Computed values

cubic Li9NTe3 in Pm-3m by PET-OMat-S (machine-learned potential) -> lowest optical phonon at the zone centre (negative if imaginary) 88.33 cm⁻¹
tetragonal Ti3Pd2 in I4/mmm by DFT (PBEsol) -> lowest optical phonon at the zone centre (negative if imaginary) 117.6 cm⁻¹